(310) Mn5PdPt4 surface in C2/m by r²SCAN → surface energy per unit area 1.91 J/m²
(11-20) NSc2Y surface in R-3m, 9.7 Å film by HSE06 (remark: doubtful: it includes the strain energy of another functional's geometry) → surface energy per unit area 1.18 J/m²
In2SiO5 in Pnnm, (110) surface by r²SCAN → surface energy per unit area 0.80 J/m²
(112) ordered SrIn0.5Ga3.5 surface in P-4m2, outermost layer 2 Ga, subsurface Sr2InGa3 by r²SCAN → surface energy per unit area 0.64 J/m²